DFT results

We ran r2SCAN+rVV10 on Ba5Bi2OSe in P4/mmm and found that its cell volume (9 atoms) is 337.3 Å³.
We ran WC on YTi2InC in P4/mmm and found that its cell volume is 87.92 Å³ and its number of formula units Z is 1.
When cubic Cs₃VS₄ in I4̄3m, No. 217 is calculated with DFT-PBE, the cell volume (16 atoms) is 595.5 Å³.
When In2S2Se in Imm2 is calculated with PET-OMAD-S+D3(BJ) (machine-learned potential), the cell volume is 250.3 Å³ and the number of atoms in the cell is 10.
When ferroelectric orthorhombic HfO₂ is calculated with MACE-MPA-0 (machine-learned potential), the cell volume is 135.0 Å³ and the number of atoms in the cell is 12.
We ran DFT (LDA) on rhombohedral InAl₄N₅ in R3̄m, No. 166 and found that its cell volume (hexagonal axes) is 268.2 Å³, its number of formula units Z is 3 and its volume per atom is 8.940 Å³.
When wurtzite BP in P63mc is calculated with DFT-r2SCAN, the cell volume (4 atoms) is 46.55 Å³.
When cubic ZrB is calculated with DFT-r2SCAN, the cell volume (Z = 4) is 118.6 Å³.
When hexagonal Ta₂NiGa₃ in P6₃/mmc, No. 194 is calculated with DFT-r2SCAN, the cell volume (Z = 2) is 172.4 Å³ and the volume per atom is 14.37 Å³.
We ran DFT-r2SCAN on monoclinic Ba₂Sc₂(B₂O₅)(BO₃)₂ in C2/c, No. 15 and found that its cell volume is 937.1 Å³, its number of atoms in the cell is 76 and its volume per atom is 12.33 Å³.
We ran MACE-MPA-0 (machine-learned potential) on trigonal GaPbIO₆ in P312, No. 149 and found that its cell volume (Z = 1) is 131.3 Å³.
We ran DFT-r2SCAN on orthorhombic Hf₃S in Cmcm, No. 63 and found that its cell volume is 299.8 Å³ and its number of atoms in the cell is 16.
When CrB-type YGe is calculated with DFT (LDA), the cell volume is 171.2 Å³ and the number of atoms in the cell is 8.
We ran EAM (force field) on Co3Pd2Ni3 in P3m1 and found that its cell volume (Z = 1) is 97.38 Å³.
We ran DFT-PBEsol on cubic Ba₂AsTaO₆ in Fm3̄m, No. 225 and found that its cell volume (Z = 4) is 561.9 Å³.
When trigonal NaLiBe₂Sb₂ in P3̄m1, No. 164 is calculated with DFT-PBEsol, the cell volume is 116.3 Å³, the number of formula units Z is 1 and the volume per atom is 19.39 Å³.
When AgTe in Pnma is calculated with optB88-vdW (remark: it relaxed far from the starting structure), the cell volume (Z = 16) is 861.8 Å³.
When ZrSiSe4 in P21/c is calculated with r2SCAN+rVV10, the cell volume is 1876 Å³ and the number of formula units Z is 12.
We ran DFT-r2SCAN on Sc4RuIn3 in P4/mmm and found that its cell volume is 166.7 Å³, its number of formula units Z is 1 and its volume per atom is 20.84 Å³.
When YRhPt2 in P4/mmm is calculated with DFT-r2SCAN, the cell volume is 67.28 Å³ and the number of formula units Z is 1.
When triclinic YbSi₂O₂N₂ in P1, No. 1 is calculated with DFT-r2SCAN, the cell volume (28 atoms) is 339.9 Å³.
We ran DFT-r2SCAN on orthorhombic Ba₂Mn₃FeAs₄ in Pmma, No. 51 and found that its cell volume (20 atoms) is 457.4 Å³.
When cubic Mg₃PBr₃ in Pm3̄m, No. 221 is calculated with DFT-PBEsol, the cell volume is 157.0 Å³ and the number of formula units Z is 1.
When monoclinic PtTaBr₆ in C2/m, No. 12 is calculated with rev-vdW-DF2, the cell volume is 468.0 Å³ and the number of atoms in the cell is 16.